Simulation summary

With r2SCAN + spin-orbit coupling, we obtain for CoPd5P [P4/mmm] a magnetic hardness parameter κ of 1.84, a theoretical (BH)_max of 23 kJ/m³ and a spin-only saturation magnetization μ₀M_s of 0.34 T.